Calculated properties

r2SCAN with HSE06 band edges gives Cl on O's site in Al2Sn(BO3)2F2 (I41/amd) (site 32i at 0.1 0.13 0.72) a zero-phonon transition energy for hole capture by the q = 0 defect of 3.65 eV, a lattice relaxation energy for hole capture by the 0 charge state of 1.67 eV, an average vibrational quantum for hole capture by a center of charge 0 of 54 meV, a classical hole capture barrier from the configuration coordinate diagram (initial charge 0) of 0.58 eV, a peak photon energy emitted if hole capture by the 0 charge state is radiative of 1.98 eV and a photoluminescence linewidth at 300 K for recombination of a valence-band hole with the defect in charge state 0 of 0.80 eV.
r2SCAN+rVV10 predicts that Y3SbP (Pnma) has a ρλ product along the least favorable axis of 73.8 ×10⁻¹⁶ Ω m² and a spin polarization of the current of -1 %.
r2SCAN predicts that a defect pair of a N vacancy defect and S substituting for N in zinc-blende BN (remark: S_N–v_N can rearrange into a lower defect; v_N can rearrange into a lower defect) has a binding energy (positive = bound) for (S_N-v_N)^{••} from S_N^{•} + v_N^{•} of -0.19 eV and a binding energy (positive = bound) for (S_N-v_N)^{•} from S_N^{•} + v_N^{×} of 1.14 eV.
r2SCAN predicts that the (101) face of ThCr2Si2-type BaCo2As2 (half a plane of Ba termination above Co) has a mean of the two principal surface stresses (tension positive) of 0.0 N/m.
r2SCAN with HSE06 band edges gives La substituting for Sr in Sr2NF (Fd-3m) (defect formation energy minimized over growth conditions) a charge-state +1 formation energy (EF at the VB maximum) of -1.72 eV.
r2SCAN gives HfCoC (P-62m) a bare plasma frequency ωpl of 1.98 eV, an rms band velocity at the Fermi level of 2.95 ×10⁵ m/s, a bulk resistivity × electron mean free path of 39.4 ×10⁻¹⁶ Ω m², a smallest principal plasma frequency of 1.79 eV, a plasma frequency along the direction where it is highest of 2.31 eV and a product of resistivity and electron mean free path along the most favourable axis of 31.2 ×10⁻¹⁶ Ω m².
r2SCAN predicts that Gd3Cu4Ge4 (Immm) has an electronic DOS at the Fermi energy of 0.21 per eV per atom.
r2SCAN+rVV10 predicts that RbTb2Ag3Te5 (Cmcm) has a second-order elastic constant C44 of 19.8 GPa, a second-order elastic constant C55 of 19.6 GPa and a second-order elastic constant C66 of 17.1 GPa.
r2SCAN+U shifted to the HSE06 gap predicts that Fe2HfF8 (I-42m) has a zero-frequency electronic refractive index of 1.58, a high-frequency dielectric constant of 2.49, a 589 nm refractive index of 1.59, a long-wavelength Δn of 0.005, a Δn at 589 nm of 0.005 and an Abbe value of 70.
optB88-vdW gives Y2Mn4SnSi3 (Amm2) a calculated band gap of 0.00 eV.
r2SCAN gives Ca11Mn2N10 (Cm) a second-order elastic constant C11 of 124 GPa, a second-order elastic constant C12 of 27.5 GPa, a second-order elastic constant C13 of 33.3 GPa, a second-order elastic constant C22 of 111 GPa, a second-order elastic constant C23 of 37.7 GPa and a second-order elastic constant C33 of 124 GPa.
PBEsol predicts that Cr3Al4 (I4/mmm) has a net magnetization of 0.27 μ_B/atom.
r2SCAN predicts that CsLiGa2H8 (R-3) has an energy separation between the two highest valence bands of 0.03 eV.
r2SCAN predicts that Sc2Se3 (P-1) has a hull distance of 9 meV per atom, a cohesive energy of 5.09 eV atom⁻¹ and a density of 4.45 g/cm³. Experimentally, Sc2Se3 (Fddd) has a cohesive energy of 4.91 eV per atom (heats of formation). Experimentally, Sc2Se3 (Sc2S3 type, orthorhombic, Fddd) has a density of 4.55 g/cm³ (298 K).
r2SCAN gives ErWO4Br (P-1) a second-order elastic constant C24 of 5.0 GPa, a second-order elastic constant C25 of -1.6 GPa, a second-order elastic constant C26 of 2.2 GPa, a second-order elastic constant C34 of 3.8 GPa, a second-order elastic constant C35 of 4.0 GPa and a second-order elastic constant C36 of 0.8 GPa.
r2SCAN+U+rVV10 gives Tl2MoBr6 (I4/m) a bulk modulus B of 22 GPa.
r2SCAN+DMFT at 600 K with a fixed double counting, paramagnetic gives TaV5C3 (C2/m) a DMFT gap in the paramagnetic phase of 0.0 eV, a DMFT mass enhancement of 1.23, a Sommerfeld constant per formula unit calculated within DMFT of 16.1 mJ/(mol K²), a highest DMFT-calculated instantaneous local moment along the quantization axis of 1.80 μ_B and a largest long-lived local moment of the paramagnet along a single axis from dynamical mean-field theory of 0.15 μ_B.
r2SCAN with HSE06 band edges predicts that H at an interstitial site in Li2Ti6O13 (C2/m) (defect formation energy minimized over growth conditions) has a charge-state +1 formation energy (EF at the VB maximum) of -2.49 eV, a charge-state 0 formation energy (EF at the VB maximum) of 1.43 eV and a charge-state -1 formation energy (EF at the VB maximum) of 5.86 eV.
r2SCAN+rVV10 predicts that Th2H2TeSe2 (R-3m) has a hull distance of 32 meV per atom, a cohesive energy of 5.05 eV atom⁻¹, a density of 7.71 g/cm³ and an E_form (SOC) of -1.442 eV atom⁻¹.
r2SCAN, corrected for spin-orbit coupling gives 6H-B Ba3NiSb2O9 a formation energy from the elements of -2.25 eV atom⁻¹.
r2SCAN with HSE06 band edges gives the Zr self-interstitial in Ba2Zr7O16 (R-3) (defect formation energy minimized over growth conditions) (remark: further charges may be stable) a charge-state +4 formation energy (EF at the VB maximum) of -12.22 eV, a charge-state +3 formation energy (EF at the VB maximum) of -8.52 eV, a charge-state +2 formation energy (EF at the VB maximum) of -4.21 eV and a charge-state 0 formation energy (EF at the VB maximum) of 4.87 eV.
r2SCAN predicts that WMoC (P21/c) has a ρλ product along the least favorable axis of 14.5 ×10⁻¹⁶ Ω m².
r2SCAN gives Na2AgAlP2 (Ibam) a density of states effective mass for electrons of 0.20 mₑ, an effective density of states in the conduction band at 300 K of 2.2e+18 cm^-3, an energy distance from the lowest conduction band to the next of 0.39 eV, a mh of 0.44 mₑ, a mh* (DOS) of 0.63 mₑ and an effective density of states in the valence band at 300 K of 1.2e+19 cm^-3.
LDA predicts that Rh (R-3m) has an electronic density of states near the Fermi level (within about 0.2 eV) of 1.446 states/eV per atom, an average band velocity magnitude at EF of 4.200 10⁵ m/s and a total energy with respect to the face-centered cubic phase of 30.26 meV per atom.